Calculated properties

ScTiPd4Al2 in #123 by r2SCAN meta-GGA → plasma energy 4.29 eV, rms electron group velocity at EF 4.53 ×10⁵ m/s, ρλ 13.1 ×10⁻¹⁶ Ω m², plasma frequency along the direction where it is lowest 4.19 eV, plasma frequency along the direction where it is highest 4.34 eV, ρ × λ (best axis) 12.7 ×10⁻¹⁶ Ω m²
(010) IrCuAl2 surface in #67, outermost layer IrAl, subsurface CuAl by r2SCAN meta-GGA → electron work function 4.70 eV
EuCoGe3 in I4mm by r2SCAN meta-GGA → maximum magnetic moment on an individual atom 6.71 μB, saturation magnetization 0.00 T, absolute value of the spin polarization at EF 0.00 %, energy change from FM to the most stable non-FM ordering -15 meV per magnetic atom
Ca2In2S5, sheet, two layers, turned 180°, S over S by HSE06+D3 → calculated smallest valence-to-conduction band gap at the same k-point 1.859 eV, interlayer binding energy of the bilayer 0.121 J m⁻²
RaTe2O6 in #63 by r2SCAN meta-GGA → distance to the convex hull 0.0 meV atom⁻¹, E_coh per atom 4.23 eV atom⁻¹, ρ_calc 7.01 g cm⁻³, SOC-corrected formation energy -1.653 eV atom⁻¹
NH4CuF3 in #140 by r2SCAN meta-GGA → net spin moment 0.00 μB/atom
Cu2NiAlS4 in #5 by r2SCAN meta-GGA → N_3d(EF) of Cu in states/(eV·Cu atom) 0.45, N_3d(EF) of Ni in states/(eV·Ni atom) 0.62, N_3p(EF) of Al in states/(eV·Al atom) 0.038, N_3p(EF) of S in states/(eV·S atom) 0.37
amorphous germanium-antimony-tellurium-selenium (22 at.% Ge, 9 at.% Sb, 45 at.% Te and 24 at.% Se) by r²SCAN+rVV10 (remark: a learned potential made the glass; this method failed its lab check; its conductivities tend to be low) → diffuson thermal conductivity (Allen-Feldman) at 300 K 0.140 W/m·K, 300 K thermal diffusivity 0.116 mm²/s
ZrGeTe4(010)/La2Hf2O7(110) heterojunction by r²SCAN+rVV10 with HSE06 band edges → valence band lineup (ZrGeTe4 measured from La2Hf2O7) 2.08 eV, conduction band lineup (ZrGeTe4 measured from La2Hf2O7) -3.18 eV
Li2CdZrSe4 in #10 by r2SCAN meta-GGA → me* along b 0.24 m_0, effective electron mass m*e (∥ [101]) 0.70 m_0, effective electron mass m*e (∥ [10−1]) 16 m_0
fluorite-type CaF2, copper–vacancy pair moving on the calcium sublattice, -2 charge state, unpaired electrons: 1 by HSE06 hybrid DFT → three-dimensional migration energy 1.75 eV, maximum E_saddle among steps that move the dopant 1.34 eV
LiSrCuO2 in #8 by r2SCAN meta-GGA → ρ_calc 4.58 g cm⁻³, energy above the convex hull of competing phases 38 meV atom⁻¹, E_coh per atom 4.54 eV atom⁻¹
LaInS3 in Pnma by r2SCAN meta-GGA → distance to the convex hull 20 meV atom⁻¹, E_coh per atom 4.67 eV atom⁻¹, ρ_calc 5.23 g cm⁻³; vs measured: LaInS3 (orthorhombic, Pbam): density 4.73 g/cm³ (directly measured density)
MgGeP2 in I-42d by PET-OMat-S (machine-learned potential) → average volume per atom 22.6 Å³/atom
monoclinic HfO2 in P21/c, N on O's site next to Sr on Hf's site by PBE0 (remark: the host may rearrange around N_O–Sr_Hf(+4); N_O–Sr_Hf(+4) may not be converged) → (4+/3+) transition level above the valence band 0.75 eV
ZnB2O4 in #15 by r2SCAN meta-GGA → K/μ 1.99, longitudinal sound velocity 7.14 km s⁻¹, speed of sound (transverse waves) 3.92 km s⁻¹, vm 4.37 km s⁻¹, Debye temperature θD 650 K, minimum lattice thermal conductivity 2.1 W/m·K
Sr6Se5S in #12, temp. 600 K by r²SCAN+rVV10 → cubic force at classical thermal amplitudes (% of harmonic) 26, 4ph percentage of the scattering rate of heat-carrying modes 18
MgNiRuGe in #216 by r2SCAN meta-GGA → second-order elastic constant C11 227 GPa, second-order elastic constant C12 143 GPa, second-order elastic constant C44 84.0 GPa
NiPdSi2 in #11, temp. 600 K by r2SCAN meta-GGA → cutoff frequency for 50% of the phonon heat transport 68 1/cm, cutoff frequency for 90% of the phonon heat transport 153 1/cm
Bi2Hg3S2Cl8 in #12 by r²SCAN+rVV10 → rms vibrational amplitude of bismuth along a single axis at T = 298 K 0.124 Å, rms vibrational amplitude of mercury along a single axis at T = 298 K 0.153 Å, rms vibrational amplitude of sulfur along a single axis at T = 298 K 0.135 Å, rms vibrational amplitude of chlorine along a single axis at T = 298 K 0.156 Å
SrTl(110)/InGaP2(100) [zincblende (110)] interface by r²SCAN+rVV10 → minimum distance across the interface d_min 3.07 Å, dipole potential step across the interface -1.42 eV
Ba3TiMo2O9 in #5 by r²SCAN+U and PBEsol+U → maximum squared thickness-shear coupling factor 2.5 %, maximum effective transverse piezoelectric coefficient e31,f 0.51 C/m², maximum harvesting FOM (e31,f)²/(ε_0ε_r) 0.88 GPa
MgPt5Ge in #123 by r2SCAN meta-GGA → Pt 5d electron count per atom (filled states) 9.1, centroid of the occupied Pt 5d PDOS (EF = 0) -3.06 eV, Ge 4s electron count per atom (filled states) 1.4, centroid of the occupied Ge 4s PDOS (EF = 0) -9.66 eV, Ge 4p electron count per atom (filled states) 2.9, centroid of the occupied Ge 4p PDOS (EF = 0) -4.49 eV
AlAs, +2.4% [001]/[110] shear strain by PBEsol on HSE06 bands with spin–orbit coupling → isotropically averaged electron mobility μe at 300 K 456.7 cm2/V·s, orientation-averaged mobility of holes at 300 K 321.3 cm2/V·s; vs measured: unstrained AlAs (cubic, F-43m): electron mobility 180 cm²/(V s) (300 K); unstrained AlAs (zincblende, F-43m): hole mobility 100 cm²/(V s)